DFT results

r2SCAN predicts that Y3ScPd2 (space group Immm) has a reflectance (450 nm) of 41 %, a reflectance (550 nm) of 47 %, a reflectance (633 nm) of 58 % and a reflectance (650 nm) of 58 %. r2SCAN predicts that GdOs2CP (space group Cmcm) (remark: metallic, and in good metals electrons carry most of the heat) has a bulk over shear modulus of 2.76, a longitudinal sound speed of 5.09 km/s, a transverse sound speed of 2.52 km/s, a mean sound speed of 2.82 km/s, a Debye temperature of 341 K and a minimum lattice thermal conductivity of 0.93 W/(m K). r2SCAN predicts that YRh2B (space group P6222) has a plasma frequency of 2.69 eV, a rms Fermi velocity of 2.93 ×10⁵ m/s, a resistivity times mean free path of 20.8 ×10⁻¹⁶ Ω m², a lowest plasma frequency of 2.46 eV, a highest plasma frequency of 2.80 eV and a resistivity times mean free path along best axis of 19.0 ×10⁻¹⁶ Ω m². r2SCAN gives TaFeIrAl (space group F-43m) a log moment slope with log volume of 2.09 and a hydrostatic bulk modulus of 224 GPa.